[HSE06 hybrid DFT] rutile TiO2 (P42/mnm, tetragonal), V(Ti)-mediated In(Ti) diffusion, 5- charge state (remark: The guest and the vacancy have formal charges of one sign, so they may repel, and be kept together only by the definition): migration barrier (in all three dimensions) = 1.78 eV, top of the highest hop in which the guest moves = 1.78 eV
[HSE06 hybrid DFT] corundum Al2O3 (R-3c, rhombohedral), diffusion of interstitial palladium, 2+ charge state, unpaired electrons: 2 (remark: If the spin changes on the way, to 0 unpaired electrons, the barrier in r2SCAN could be as low as 2.42 eV; If the spin changes on the way, to 0 unpaired electrons, the barrier in HSE06 could be as low as 2.41 eV): migration barrier (in all three dimensions) = 3.06 eV
[r2SCAN meta-GGA] MoS2 (P63/mmc), Br migration by the interstitial mechanism, bulk 2H, charge +1 (remark: The test that the top is a first-order saddle didn't settle): migration barrier (within the (0 0 1) plane) = 0.27 eV
[RPA+ on r2SCAN's orbitals] zinc-blende GaP, diffusion of interstitial germanium, neutral charge state: migration barrier (in all three dimensions) = 0.90 eV